Crystal & Space group & System & Theory & Remark & Result \\
\hline
Fr2NaInF6 & Fm-3m & - & DFT-PBEsol & doubtful & hole effective mass m_h* harmonically averaged over directions 1.992 m0 \\
K2Ir(IO3)6 & R-3 & - & DFT-r2SCAN & - & number of 3p electrons per potassium atom in filled states 6.0; centre of gravity of the occupied K 3p states with respect to the top of the valence band -11.91 eV; number of 5d electrons per iridium atom in filled states 6.6; centre of gravity of the occupied Ir 5d states with respect to the top of the valence band -3.18 eV; number of 5p electrons per iodine atom in filled states 2.2; centre of gravity of the occupied I 5p states with respect to the top of the valence band -5.94 eV \\
Hf2NbAg & P4/mmm & - & DFT-r2SCAN & - & colour parameter L* 76; CIE a* 2; b* coordinate in CIELAB colour space 3; CIELAB chroma C* 4 \\
CaGeSe2 & Pmc2_1 & - & DFT-r2SCAN & - & formation energy relative to the convex hull 64 meV/atom; cohesive energy per atom 3.97 eV per atom; mass density 4.69 g/cm3 \\
Ga4PAsSb2 & I-42m & - & DFT-HSE06 & - & theoretical min. direct gap 1.032 eV \\
KAlF4 & P4/mmm & - & DFT-r2SCAN & - & EFG V_zz (K) 0.71 ×10²¹ V/m²; quadrupole asymmetry parameter for potassium 0.00; K quadrupolar coupling constant C_Q (absolute value) 1.04 MHz; highest K NQR frequency 0.521 MHz; EFG V_zz (Al) -2.34 ×10²¹ V/m²; quadrupole asymmetry parameter for aluminum 0.00 \\
MgAu2F8 & P2_1/c & for T = 300 K & DFT-r2SCAN & - & frequency at 50% cumulative lattice thermal conductivity for 100 nm grains 42 cm⁻¹; frequency at 90% cumulative lattice thermal conductivity for 100 nm grains 195 cm⁻¹ \\
Ti4C3N & R-3m & - & DFT-r2SCAN & - & frequency of the highest phonon mode 744 cm⁻¹; average phonon frequency 438 cm⁻¹; equivalent Debye temperature for the first phonon frequency moment 841 K; maximum phonon gap 0 cm⁻¹; phonon zero-point energy E_ZP 81.5 meV/atom; c_v at 298 K 0.570 J/g·K \\